Computed values

LAK gives GdRu2 (space group P63/mmc) a cell volume (12 atoms) of 230.4 Å³.